Simulation summary

When MgMnO3 (space group R-3) is calculated with r2SCAN+U, the reduction limit V_red (vs. Li) is 3.25 V and the first-step Li uptake capacity is 53 mAh/g.